Computed values

formula	symmetry	case	functional	remark	result
CoMg2BaH8	#164	-	r²SCAN	-	real permittivity ε′ at 633 nm 0.70; imaginary permittivity ε″ at 633 nm 1.1
K4Br3Cl	#221	-	HSE	-	computed VBM–CBM gap 5.85 eV
Na2B2O4(OH)4·6H2O	#2	-	r2SCAN and r2SCAN+rVV10	-	ω_LO,max 3728 1/cm
Sn2La5OSe	#123	-	r2SCAN+rVV10	metallic, and in good metals electrons carry most of the heat	Pugh ratio (K/G) 2.19; longitudinal elastic wave velocity (v_l) 4.04 km/s; transverse sound velocity 2.15 km/s; average acoustic velocity 2.41 km/s; characteristic Debye temperature Θ 231 K; κ_ph,min 0.48 W/m-K
RhBaO6Br	#149	-	TASK	-	m_e* 2.09 m₀
Ru3Sc7	#12	-	r²SCAN	-	CIE 1976 lightness 80; redness (a*) 0.00; yellowness (b*) 2; C*_ab 2
YRhIr	Imma	(001) surface, ending in half a plane of Rh over Y	r²SCAN	-	E_vac − E_F 3.67 eV
Cs3TeSe	#174	-	r2SCAN+rVV10	-	bulk modulus B_0 14 GPa
CoMg3Sc4	#123	-	r²SCAN	-	modulus of elasticity in shear 35 GPa; E 86 GPa
MgZn2-type Re2Tm	-	-	r²SCAN	-	modulus of elasticity in shear 63.7 GPa; E 174 GPa; Poisson ratio 0.37; mass density 16.6 g/cm3; incompressibility K 224 GPa; universal anisotropy 0.33
SnMgAg2S4	#111	-	r²SCAN	signs depend on the cell's orientation	piezoelectric charge constant (d14) -13.3 pC/N; piezoelectric charge constant (d36) -12.0 pC/N
In2AuAg8	#12	-	r²SCAN	-	average QTAIM charge of Ag -0.04 e; average QTAIM charge of Au -0.39 e; average QTAIM charge of In 0.37 e
ZnSnS2	#8	freestanding sheet, 3 layers thick	rVV10	-	cleaving energy 0.52 J/m2
mullite-type Al4Bi2O9	-	aluminum vacancy defect (VAl), 4e site, x = 0, y = 0, z = 0.26, in the growth limit that most favours the defect	r2SCAN with HSE06 band edges	further charges may be stable	E_form at the VBM (q = +3) 5.70 eV; E_form at the VBM (q = +1) 5.07 eV; E_form at the VBM (q = 0) 6.11 eV; E_form at the VBM (q = -1) 7.32 eV; E_form at the VBM (q = -2) 7.77 eV; E_form at the VBM (q = -3) 9.97 eV
BaCo2P2O8	#148	-	r2SCAN+U	-	N_v at 300 K 6.9e+20 per cm³; splitting between the top valence band and the next same-spin band 0.50 eV; absolute energy difference between the majority- and minority-spin VBMs 0.35 eV
P3_221 SiO2(01-11) on top of Fm-3m BaSe(100)	-	-	r2SCAN+rVV10 with HSE06 band edges	-	hole barrier from SiO2 into BaSe -2.73 eV; electron barrier from BaSe into SiO2 2.47 eV
MgIr3B2	P6/mmm	-	r²SCAN	-	elastic constant C11 407 GPa; elastic constant C12 186 GPa; elastic constant C13 141 GPa; elastic constant C33 562 GPa; elastic constant C44 123 GPa
MnSr2As2	#72	-	r2SCAN+rVV10	-	b-axis hole effective mass 0.80 m₀; a-axis hole effective mass 2.1 m₀; m*_h,∥c 3.1 m₀
GaAlTe2	#8	(001) plane strained biaxially by +3%	LDA	-	m_e* 0.09 m₀
(201) α-La2S3 surface	-	terminated by a half layer of S over S (out of LaS), a half layer of La, La (out of LaS), a half layer of S and S, from the bulk band edges	HSE	-	surface ionisation energy 5.55 eV
(01-15) Zr4O surface	#148	-	r2SCAN+rVV10	-	E_vac − E_F 3.39 eV
Ta5W4Mo	P4/mmm	-	r²SCAN	-	bulk modulus B_0 253 GPa
(010) SnAg2Se3 surface	#36	3.7 Å thin film	HSE	-	computed direct band gap 1.838 eV
TcRb2Cl6	#225	-	r2SCAN+rVV10	-	mean atomic volume 26.7 Å3/atom